r2SCAN+U with the gap of HSE06, with independent particles predicts that Cu₃GdBa₂O₆ (space group P4/mmm, #123) has an imaginary refractive index k of the film at 248 nm of 0.39 and an index of refraction of the film at 248 nm of 2.48. r2SCAN+U+rVV10 predicts that Rb3MoO4 (space group Pmn21) has a first-neighbor distance r(Mo–O) of 1.83 Å and a first-neighbor distance r(Rb–O) of 2.69 Å. PBEsol+DMFT gives Co₂LaMgP₂ (space group P3̄m1, #164) a largest lasting magnetic moment of any d shell in the paramagnetic regime of 0.177 μB, a largest instantaneous d-electron local moment of 1.352 μB and a quasiparticle mass enhancement of 1.292. r2SCAN meta-GGA predicts that Ni5Al6O14 (space group Pmma) has a modulus of rigidity (G) of 110 GPa and an elastic modulus of 281 GPa. r2SCAN meta-GGA predicts that Na₂K₄TeO₆ (space group P2₁/c, #14) has an average Bader charge of K of 0.82 e, an average Bader charge of Na of 0.86 e, an average Bader charge of Te of 3.27 e and an average Bader charge of O of -1.38 e. HSE06 hybrid DFT gives a (0001) slab of KAs₄O₆N₃ (space group P6/mmm, #191) (top layer half a layer of K, then 3 O, from the bulk band edges) a VBM depth below vacuum of 5.49 eV. r2SCAN+rVV10 shifted to the HSE06 gap gives ZnSrBaSe₃ (space group Pnma, #62) an a-axis refractive index at 589 nm of 2.49, a refractive index n along [010] at λ = 589 nm of 2.53 and an index of refraction along c at a wavelength of 589 nm of 2.50. r2SCAN+U predicts that KNpAs₂O₈ (space group C2/m, #12) has a m(Np) of 1.81 μB. r2SCAN meta-GGA gives RhNi₂La₂ (space group Immm, #71) a magnetic moment of 0.00 μB per atom. DFT (PBEsol) predicts that In2Al2N3As (space group Cmm2) (on the lattice of Ga2Al2N3As) has a calculated VBM–CBM gap of 0.00 eV. r2SCAN meta-GGA gives the (001) surface of BaMgSi (space group Pnma) (ending in Ba over Si, from the bulk band edges) (remark: The ionisation energy lies outside the usual range, so it may be wrong) a VBM depth below vacuum of 1.27 eV. r2SCAN with HSE06 band edges gives the V_Ge defect in Cu₂SrGeS₄ (space group P3₂21, #154) (under the most favorable growth conditions for the defect) a formation energy (charge -4, Fermi level at VBM) of 9.07 eV. r2SCAN with spin–orbit coupling gives holes in Cr2ZrO8 (space group P-3m1) a S (300 K, doping 1e+18 cm⁻³) of 784 uV/K, a S (300 K, doping 1e+19 cm⁻³) of 586 uV/K, a S (300 K, doping 1e+20 cm⁻³) of 388 uV/K and a S (300 K, doping 1e+21 cm⁻³) of 195 uV/K. r2SCAN+rVV10 predicts that Rb₂OHBr (space group P2₁/m, #11) has a modulus of rigidity (G) of 8.2 GPa, an elastic modulus of 21.4 GPa, a Poisson coefficient of 0.31, a mass density of 3.49 g cm⁻³, a K of 18.1 GPa and an elastic anisotropy index Aᵁ of 2.5. DFT (PBEsol) predicts that In₄P₃As (space group P3m1, #156) (remark: doubtful: the gap is so narrow that the bands may be inverted) has a m_e* of 0.03 m_e. r2SCAN+U predicts that Ru₂CoSr₆O₁₂ (space group C2/m, #12) has a first-neighbor distance r(Ru–O) of 1.88 Å, a first-neighbor distance r(Co–O) of 2.03 Å and a first-neighbor distance r(Sr–O) of 2.40 Å.